First-principles data

Compound & Space group & Functional & Remark & Result \\
\hline
intermetallic MnFe₂Pd₄Ni₅ & Pmm2 & GGA-PBEsol & another spin order may be lower & magnetic moment 14.05 μB/formula unit \\
intermetallic AuCd₃ & P-3c1 & r²SCAN+rVV10 & - & total spin moment per formula unit 0.00 μB \\
intermetallic NbV₃Mn₆ & P4/mmm & r²SCAN & - & total magnetic moment per formula unit 0.00 μB \\
PrAsO₃ & P2₁/m & r²SCAN+rVV10 & 4f moments left out & magnetic moment 0.00 μB per formula unit \\